Computed values

According to r2SCAN, FeNiP4 (P21) has a cell volume V (Z = 2) of 158.3 Å³ and a volume per atom of 13.19 Å³.
At the HSE06 level, GeHfNi4Zn2 (P4/mmm) shows a cell volume V of 103.1 Å³ and a number of formula units Z of 1.
At the HSE06 level, alpha-MnO4S shows a cell volume V of 295.7 Å³, a number of atoms in the cell of 24 and a volume per atom of 12.32 Å³.
At the MACE-MPA-0 (machine-learned potential) level, CsRbY2Cd2N4 (P222) shows a cell volume V of 256.5 Å³, a number of formula units Z of 1 and a volume per atom of 25.65 Å³.
At the PBEsol level, Zr4Ni4LiAg (P4/mbm) shows a cell volume V (Z = 2) of 322.3 Å³.
At the r2SCAN level, HgNSc2 (Cmcm) shows a cell volume V of 260.8 Å³ and a number of atoms in the cell of 16.
According to r2SCAN, Cd3Mg2S5 (R3m) has a cell volume V (hexagonal axes) of 728.6 Å³, a number of formula units Z of 3 and a volume per atom of 24.29 Å³.
At the B3PW91 level, CdPb3Se4 (I-42m) shows a cell volume V (16 atoms) of 599.6 Å³ and a volume per atom of 37.48 Å³.
According to r2SCAN, BiK2O6Pa (Fm-3m) has a cell volume V (Z = 4) of 619.2 Å³.
According to PBEsol, ordered MgS0.4Te0.6 (I-4m2) has a cell volume V of 568.5 Å³, a number of atoms in the cell of 20 and a volume per atom of 28.42 Å³.
At the r2SCAN level, CuO3Sr2 (Immm) shows a cell volume V (12 atoms) of 173.6 Å³ and a volume per atom of 14.47 Å³.
According to PET-OMAD-S (machine-learned potential), YPt2Sn (P63/mmc) has a cell volume V of 157.6 Å³ and a number of formula units Z of 2.
At the r2SCAN level, CdZn3S4 (P-43m) shows a cell volume V (8 atoms) of 167.4 Å³.
At the PBE level, Na2OS (P31m) shows a cell volume V (12 atoms) of 215.9 Å³.
According to PET-OMat-S (machine-learned potential), AgPtTaZn (I-4m2) has a cell volume V of 130.4 Å³ and a number of atoms in the cell of 8.
According to r2SCAN+rVV10, BaKO6Sb2 (Fm-3m) has a cell volume V (Z = 4) of 550.4 Å³.